compound  space group  system  method  remark  result
trigonal calcium iridium phosphide (CaIr₂P₂)  P3₂21  Si_P  r2SCAN with HSE06 band edges  -  transition level above valence band (0/-1) 0.01 eV; transition level below conduction band (0/-1) 0.72 eV
orthorhombic strontium cadmium arsenide (Sr₂CdAs₂)  Cmc2₁  -  r2SCAN with spin–orbit coupling  The undoped crystal's own electrons and holes change the coefficient by 10 μV/K or more up to 10¹⁸ per cm³ at 900 K, and the second set's often at heavier doping and lower temperature too. Those values hang on the gap, and on giving electrons and holes the same relaxation time. r2SCAN usually makes a gap too narrow. HSE06 gives these bands a gap of 1.19 eV  undoped carriers of each sign (600 K) 1e+15 per cm³; undoped carriers of each sign (900 K) 5.5e+16 per cm³
monoclinic lithium tungsten bromide (LiWBr₆)  C2/m  -  r2SCAN+U+rVV10 shifted to the HSE06 gap  -  computed onset above band gap 0.06 eV; onset of direct absorption at 10 per μm 1.62 eV; direct absorption at 589 nm 13 per μm; efficiency of an ideal solar cell 0.5 μm thick by direct absorption 31.3 %
RbTaP2O8  C2/m  -  GGA-PBEsol  -  volume 16.0 Å³/atom